First-principles data

1. CoNiPd (I4mm): r2SCAN μ_0M_s 0.96 T, spin polarization P at the Fermi energy -58 %
2. CeAc$_{2}$CuS$_{5}$ (Cmc2$_{1}$): r2SCAN μ_0M_s 0.052 T, spin polarization P at the Fermi energy 84 %
3. SrAuGe (P6$_{3}$/mmc): r2SCAN μ_0M_s 0.042 T, spin polarization P at the Fermi energy -48 %
4. Ca$_{2}$RuOsO$_{6}$ (P2$_{1}$/m): r2SCAN μ_0M_s 0.41 T, spin polarization P at the Fermi energy -99 %
5. Bi3MgZn2O8 (P-1): r2SCAN μ_0M_s 0.032 T, spin polarization P at the Fermi energy 21 %
6. Yb$_{3}$BiRu$_{4}$O$_{14}$ (R-3m): r2SCAN μ_0M_s 0.029 T, spin polarization P at the Fermi energy -17 %
7. FeRhPt$_{2}$ (P4/mmm): r2SCAN μ_0M_s 1.03 T, spin polarization P at the Fermi energy -37 %
8. Na$_{3}$Eu$_{3}$AlP$_{4}$ (P6$_{3}$mc): r2SCAN μ_0M_s 0.91 T, spin polarization P at the Fermi energy 100 %
9. Sc$_{6}$Co$_{5}$Rh (Cmmm): r2SCAN μ_0M_s 0.019 T, spin polarization P at the Fermi energy 12 %
10. K$_{2}$SrNpBr$_{8}$ (P2/m): r2SCAN+rVV10 μ_0M_s 0.077 T
11. hexagonal perovskite Ba$_{3}$NiIr$_{2}$O$_{9}$: r2SCAN+U μ_0M_s 0.34 T, spin polarization P at the Fermi energy -100 %
12. Ba$_{5}$Ga$_{2}$Sb (I4/mcm): r2SCAN μ_0M_s 0.081 T, spin polarization P at the Fermi energy 26 %
13. CeFeSb$_{2}$ (C2/m): r2SCAN μ_0M_s 0.25 T
14. Zr3Co7Ni2 (R-3m): r2SCAN μ_0M_s 0.63 T, spin polarization P at the Fermi energy -10 %
15. ZrVZn4 (F-43m): r2SCAN μ_0M_s 0.36 T, spin polarization P at the Fermi energy -33 %
16. K$_{3}$U$_{2}$VTe$_{6}$ (C2/m): r2SCAN+rVV10 μ_0M_s 0.23 T
17. CaNi2(O2)(PO4)2 (C2/m): r2SCAN+U (remark: the magnetic order is undecided) μ_0M_s 0.28 T, unsigned degree of spin polarisation at E$_{F}$ 100 %, FM stabilisation energy against the most favourable competing order 0.0 meV per magnetic atom
18. La$_{4}$AgTe$_{2}$Se (P2/m): r2SCAN+rVV10 μ_0M_s 0.024 T, spin polarization P at the Fermi energy -10 %
19. C$_{14}$H$_{14}$CuN$_{4}$O$_{8}$ (P-1): r2SCAN+rVV10 μ_0M_s 0.032 T
20. La2AgGa (P4/mmm): r2SCAN μ_0M_s 0.052 T, spin polarization P at the Fermi energy 26 %
21. Co$_{4}$Ni$_{15}$Cu (P4/mmm): r2SCAN μ_0M_s 1.00 T, spin polarization P at the Fermi energy -70 %
22. Mn$_{2}$Pd$_{4}$SnSb (R-3m): r2SCAN μ_0M_s 0.78 T, spin polarization P at the Fermi energy 0.0 %
23. Sr$_{2}$LaUO$_{6}$ (P2$_{1}$/c): r2SCAN+U μ_0M_s 0.071 T
24. Ti$_{4}$Mn$_{2}$Zn$_{3}$C$_{3}$ (C2/c): r2SCAN μ_0M_s 0.37 T, spin polarization P at the Fermi energy -13 %